AgCuIn2S4 [I-42m], p-type transport; HSE06+SOC; maximum PF/τ at 300 K 14 ×10¹⁰ W/(m K² s); maximum PF/τ at 600 K 42 ×10¹⁰ W/(m K² s); maximum PF/τ at 900 K 67 ×10¹⁰ W/(m K² s)
Ga2Se2S [Cc], n-type conduction; HSE06+SOC; largest ratio of power factor to scattering time at 600 K with a thermopower of at least 100 μV/K in magnitude 5.1 ×10¹⁰ W/(m K² s)
Sr2Mg2P3 [C2/m], n-type conduction; r2SCAN+SOC (remark: The undoped crystal's own electrons and holes change the coefficient by 10 μV/K or more up to 10¹⁹ per cm³ at 900 K, and the second set's often at heavier doping and lower temperature too. Those values hang on the gap, and on giving electrons and holes the same relaxation time. r2SCAN usually makes a gap too narrow. HSE06 gives these bands a gap of 1.10 eV); maximum PF/τ at 300 K 6.4 ×10¹⁰ W/(m K² s); maximum PF/τ at 600 K 14 ×10¹⁰ W/(m K² s); maximum PF/τ at 900 K 19 ×10¹⁰ W/(m K² s)
Li4GeO4 [Cmcm], p-type transport; r2SCAN+SOC; maximum PF/τ at 300 K 21 ×10¹⁰ W/(m K² s); maximum PF/τ at 600 K 34 ×10¹⁰ W/(m K² s); maximum PF/τ at 900 K 37 ×10¹⁰ W/(m K² s)
CaMg5Se6 [C2/m], n-type conduction; HSE06+SOC; largest ratio of power factor to scattering time at 300 K with a thermopower of at least 100 μV/K in magnitude 6.3 ×10¹⁰ W/(m K² s)
CH4CsN3 [Pnma], p-type transport; HSE06+SOC; maximum PF/τ at 300 K 9.1 ×10¹⁰ W/(m K² s); maximum PF/τ at 600 K 17 ×10¹⁰ W/(m K² s); maximum PF/τ at 900 K 19 ×10¹⁰ W/(m K² s)
double perovskite Ba2HoSbO6, n-type conduction; hybrid DFT (HSE06); maximum PF/τ at 300 K 5.1 ×10¹⁰ W/(m K² s); maximum PF/τ at 600 K 18 ×10¹⁰ W/(m K² s); maximum PF/τ at 900 K 36 ×10¹⁰ W/(m K² s)
LiIrSn4 [I4/mcm], p-type transport; HSE06+SOC; maximum PF/τ at 300 K 8.0 ×10¹⁰ W/(m K² s); maximum PF/τ at 600 K 12 ×10¹⁰ W/(m K² s); maximum PF/τ at 900 K 11 ×10¹⁰ W/(m K² s)